Calculated properties

HgZnS2 (Pmn21) was studied in r2SCAN with spin–orbit coupling, where its r2SCAN band gap with spin-orbit coupling equals 0.88 eV.
PaON (Pnma) was studied in r2SCAN with spin–orbit coupling, where its r2SCAN band gap with spin-orbit coupling equals 2.12 eV.
Within r2SCAN with spin–orbit coupling, K2PbSnSb2 (P3m1) is found to have a r2SCAN band gap with spin-orbit coupling of 0.00 eV.
CaPbSe2 (P4/mmm) was studied in r2SCAN with spin–orbit coupling, where its r2SCAN band gap with spin-orbit coupling equals 0.17 eV.
BaPdO3 (C2/m) was studied in r2SCAN with spin–orbit coupling, where its r2SCAN band gap with spin-orbit coupling equals 1.09 eV.
C29H35NO6 (P1) was studied in r2SCAN with spin–orbit coupling, where its r2SCAN band gap with spin-orbit coupling equals 3.40 eV.
Within r2SCAN with spin–orbit coupling, Ag3HfF7 (Cm) is found to have a r2SCAN band gap with spin-orbit coupling of 1.94 eV.
Within r2SCAN with spin–orbit coupling, Sr3In2As4 (C2/c) is found to have a r2SCAN band gap with spin-orbit coupling of 1.04 eV.